{"compound": "trigonal SrHgSn", "space_group": "P3m1", "method": "r2SCAN+rVV10", "unit cell volume (Z = 1) [Å³]": 91.44}
{"compound": "hexagonal CoSn", "space_group": "P6/mmm", "method": "r2SCAN meta-GGA", "unit cell volume (6 atoms) [Å³]": 99.66}
{"compound": "trigonal InB₃N₄", "space_group": "P3m1", "method": "r2SCAN meta-GGA", "unit cell volume (8 atoms) [Å³]": 63.64}
{"compound": "monoclinic Dy₃Sc₂S₆", "space_group": "C2/m", "method": "DFT (PBEsol)", "unit cell volume [Å³]": 451.7, "number of formula units Z": 2}
{"compound": "trigonal Ba₃Ga₂WO₉", "space_group": "P-3m1", "method": "r2SCAN+D3(BJ)", "unit cell volume [Å³]": 192.0, "number of formula units Z": 1}
{"compound": "cubic Ba₆RuTe₂", "space_group": "Fm-3m", "method": "r2SCAN+rVV10", "unit cell volume [Å³]": 1395, "number of atoms in the cell": 36}
{"compound": "NaSbP2Se6", "space_group": "R3", "method": "r2SCAN+rVV10", "unit cell volume (hexagonal axes, Z = 3) [Å³]": 785.4, "volume per atom [Å³]": 26.18}
{"compound": "cubic EuCu₃Mn₄O₁₂", "space_group": "Im-3", "method": "r2SCAN+U", "unit cell volume [Å³]": 384.8, "number of formula units Z": 2}
{"compound": "HfSc3Ga4Sb4", "space_group": "I4mm", "method": "PET-OMAD-S (machine-learned potential)", "unit cell volume [Å³]": 507.8, "number of atoms in the cell": 24}
{"compound": "orthorhombic Ru₃Pt", "space_group": "Pmm2", "method": "DFT-LDA", "unit cell volume (4 atoms) [Å³]": 54.01}
{"compound": "HgIn4Sb4Te", "space_group": "R3m", "method": "r2SCAN meta-GGA", "unit cell volume (hexagonal axes, 30 atoms) [Å³]": 1061}
{"compound": "monoclinic Pt₃Se₄Te₂", "space_group": "C2/m", "method": "DFT (PBE)", "unit cell volume (Z = 2) [Å³]": 423.0}
{"compound": "antifluorite Li₂O", "method": "DFT (PBE)", "unit cell volume (Z = 4) [Å³]": 99.37}
{"compound": "tetragonal BeCN₂", "space_group": "I-42d", "method": "r2SCAN meta-GGA", "unit cell volume [Å³]": 301.4, "number of formula units Z": 8, "volume per atom [Å³]": 9.420}
{"compound": "Heusler MnPd₂Sn", "method": "OFR2", "unit cell volume [Å³]": 254.8, "number of atoms in the cell": 16}
{"compound": "MgBe4O5", "space_group": "P21", "method": "r2SCAN meta-GGA", "unit cell volume (20 atoms) [Å³]": 152.6}